We ran DFT-r2SCAN on the XPS Sr 3d signal of strontium pyrotantalate (Sr2Ta2O7) in Cmcm (reference: strontium, in space group 225) and found that its binding energy with respect to the top of the valence band is 131.28 eV, its shift in binding energy is -2.92 eV, its ΔBE (initial-state contribution) is -4.69 eV and its core-level shift due to final-state effects is 1.77 eV.
When In2 Mg1 O6 Sn1 in Ibca is calculated with DFT-HSE06, the magnetic moment is 0.00 μB per atom.
We ran DFT-r2SCAN on Pb2 Pu1 in I41/amd and found that its magnitude of the spin contribution to the plutonium magnetic moment in the presence of SOC is 5.06 Bohr magnetons.
We ran DFT-r2SCAN on Cu1 O1 Se1 Y1 in P4/nmm and found that its vibrational contribution to the free energy at 50 K is 38 meV atom⁻¹, its vibrational contribution to the free energy at 100 K is 34 meV atom⁻¹, its vibrational contribution to the free energy at 200 K is 15 meV atom⁻¹, its vibrational contribution to the free energy at 298 K is -14 meV atom⁻¹, its vibrational contribution to the free energy at 600 K is -143 meV atom⁻¹ and its vibrational contribution to the free energy at 1000 K is -373 meV atom⁻¹.